r²SCAN+rVV10 run on bct In(101) grown on hexagonal MoN(11-20) finished: ideal work of separation (W_sep) = 2.04 J m-2, shortest nearest-neighbor distance across the interface = 2.27 Å, ΔΦ (film relative to the substrate) = -0.160 eV
r2SCAN meta-GGA run on tetragonal In6Pd4Ba (I-42m) finished: formation energy from the elements = -0.57 eV atom⁻¹